DFT results

With PBEsol, we obtain for Mg2Fe3Ge in R-3m (remark: other calculations of this phase find no net moment) a magnetic moment per formula unit of 5.62 μB. With HSEsol, we obtain for RbPb26Se26F in I4mm a net magnetic moment per formula unit of 0.00 μB. Calculations on SiH in Pnma with r2SCAN yield a total magnetic moment of 0.00 μB per formula unit. Calculations on RhCo2Ni2 in Immm with PBE (remark: another spin order may be lower) yield a total spin moment of 5.45 μB per formula unit. With revTPSS, we obtain for Ir6AgNi in P-6m2 (remark: another spin order may be lower) a total magnetic moment of 3.15 μB/formula unit. With r2SCAN+U, we obtain for Li4Ni3Ti3Sb2O16 in Cm a total magnetic moment of 0.00 μB/formula unit. Calculations on TaV2MoO6 in R3 with MS1 (remark: doubtful; other calculations of this phase find no net moment) yield a total magnetic moment per formula unit of 3.0 μB. With r2SCAN, we obtain for lead aluminate (PbAl2O4) in Ama2 a magnetic moment per formula unit of 0.00 μB. Calculations on Tb2GeTe in R-3m with r2SCAN (remark: 4f moments left out) yield a total spin moment per formula unit of 0.00 μB. Calculations on Rb2WBr4F2 in C2/m with r2SCAN+U+rVV10 yield a total magnetic moment of 0.00 μB/formula unit. Calculations on TiCuSb in Cmcm with r2SCAN yield a net moment per formula unit of 0.00 μB. Calculations on Hf4TiSn3O16 in Immm with r2SCAN yield a total spin moment of 0.00 μB per formula unit. Calculations on CeRuSn in Pnma with r2SCAN (remark: the magnetic order is undecided) yield a magnetic moment of 0.00 μB per formula unit. Calculations on LiLaTc2O6 in Pmc21 with r2SCAN yield a net magnetic moment of 0.00 μB/formula unit. With r2SCAN, we obtain for InBO2 in P4_1 a net moment of 0.00 μB/formula unit. Calculations on Sr2CuN2O8 in C2/m with PBEsol (remark: doubtful: two programs disagree under PBEsol) yield a total spin moment of 0.07 μB/formula unit. Calculations on LaNi2H7 in P6/mmm with r2SCAN yield a net magnetic moment per formula unit of 0.00 μB. Calculations on SnMoO4 in I4_1md with HSE06 yield a magnetic moment of 2.00 μB/formula unit. Calculations on Zr3C2As2 in P-3m1 with r2SCAN yield a net magnetic moment per formula unit of 0.00 μB. Calculations on CdZnSi2Sb4 in I-4 with r2SCAN yield a net moment per formula unit of 0.00 μB. With SCAN, we obtain for IrNi2Cu in I4/mmm (remark: another spin order may be lower) a net magnetic moment of 1.65 μB/formula unit. With r2SCAN, we obtain for Nd2GaGe2 in Cmcm (remark: 4f moments left out) a total spin moment of 0.00 μB per formula unit. Calculations on PbHgSe2 in P3m1 with r2SCAN+rVV10 yield a total spin moment of 0.00 μB per formula unit. With r2SCAN, we obtain for Rb4MgTi4Te9 in R3m a net moment of 0.00 μB/formula unit.